KRbBi2F8 (P2/m) | WC | unit cell volume 208.5 Å³ | number of formula units Z 1
Mg2Zn4SeS4Te (Cm) | DFT-r2SCAN | cell volume (Z = 2) 540.2 Å³
IrInSb (F-43m) | DFT-r2SCAN | volume of the unit cell (Z = 4) 258.5 Å³
AuCuI2 (P3m1) | PET-OMat-S (machine-learned potential) | unit-cell volume 124.7 Å³ | number of formula units Z 1
intermetallic Pd5Ag6 (C2/m) | DFT-r2SCAN | unit-cell volume 367.6 Å³ | number of formula units Z 2
Si3GeSn2 (P3m1) | SevenNet-0 (machine-learned potential) | unit cell volume 153.8 Å³ | number of formula units Z 1
SrCaTi2Ge2O10 (P2_1) | DFT-r2SCAN | cell volume V 398.1 Å³ | number of atoms in the cell 32 | volume per atom 12.44 Å³
intermetallic Zr3Rh2AuAl3 (P-62m) | DFT-PBEsol | unit cell volume (Z = 1) 156.0 Å³ | volume per atom 17.33 Å³
monoclinic copper germanium sulfide | SCAN | volume of the unit cell (Z = 4) 436.8 Å³ | volume per atom 18.20 Å³
magnesium zinc telluride MgZnTe2 (Pmn2_1) | r²SCAN+rVV10 | unit cell volume 245.4 Å³ | number of formula units Z 2
ZrAuAl (F-43m) | r²SCAN+D3(BJ)-ATM | unit-cell volume 247.0 Å³ | number of formula units Z 4
potassium tin antimonide KSnSb (P6_3mc) | HSE06+D3 | unit-cell volume (Z = 2) 204.9 Å³ | volume per atom 34.15 Å³
Ga2BNSb2 (Imm2) | DFT-HSE06 | volume of the unit cell 228.1 Å³ | number of formula units Z 2
intermetallic IrRe3 (Pm-3m) | MS2 | volume of the unit cell (Z = 1) 57.09 Å³
intermetallic Ca2Cu3Ga6 (R-3c) | r²SCAN-L | cell volume (hexagonal axes, 66 atoms) 1149 Å³ | volume per atom 17.41 Å³
LiSrAsO4 (P31c) | DFT-r2SCAN | unit cell volume 570.8 Å³ | number of atoms in the cell 42 | volume per atom 13.59 Å³
sodium calcium lanthanum bromide NaCaLaBr6 (P312) | DFT-PBEsol | unit cell volume (9 atoms) 295.7 Å³
CaB2C2 (Pbcn) | DFT-r2SCAN | volume of the conventional unit cell 224.2 Å³ | number of atoms in the cell 20
CrSbCl (P3m1) | rev-vdW-DF2 (remark: not the ground state) | unit cell volume 69.42 Å³ | number of atoms in the cell 3
barium manganese oxide Ba3MnO4 (Immm) | r²SCAN+U | volume of the unit cell 670.1 Å³ | number of formula units Z 4 | volume per atom 20.94 Å³
Li2BaSiS4 (I-42m) | DFT-r2SCAN | unit cell volume (Z = 2) 352.2 Å³ | volume per atom 22.01 Å³
yttrium scandium oxide Y3ScO6 (Ia-3) | DFT-r2SCAN | unit cell volume (80 atoms) 1132 Å³ | volume per atom 14.15 Å³
B2 ZrRu | DFT-PBEsol | cell volume (2 atoms) 33.77 Å³
CsCl-type RhGa | DFT (LDA) | unit cell volume (Z = 1) 26.31 Å³
ordered CdS0.5Se0.5 (R3m) | SevenNet-0+D3(BJ) (machine-learned potential) | conventional cell volume (hexagonal axes) 323.6 Å³ | number of atoms in the cell 12
Lu2Ge2O7 (C2/m) | mBEEF | volume of the unit cell (22 atoms) 300.3 Å³
Zr3ScB2C4 (Amm2) | DFT-PBEsol | unit-cell volume (20 atoms) 233.6 Å³
Al2WO6 (Pbcn) | r²SCAN+U | unit cell volume 350.3 Å³ | number of atoms in the cell 36
silver magnesium tin selenide Ag2MgSnSe4 (I-42m) | r²SCAN+rVV10 | conventional cell volume 431.5 Å³ | number of atoms in the cell 16
strontium nickel arsenide SrNi2As2 (I4/mmm) | DFT-r2SCAN | unit cell volume 181.6 Å³ | number of atoms in the cell 10 | volume per atom 18.16 Å³
ZrS2O6 (P-3m1) | r²SCAN+D3(BJ) | unit cell volume (Z = 1) 131.0 Å³
B2NAs (P3m1) | DFT-PBE | volume of the unit cell 39.65 Å³ | number of atoms in the cell 4